Calculated properties

Ac2BiPo in P4/mmm by r²SCAN => volume 40.6 Å³ per atom
GaMo₃Te₃ in P6₃/m by r²SCAN+rVV10 => volume 24.1 Å³ per atom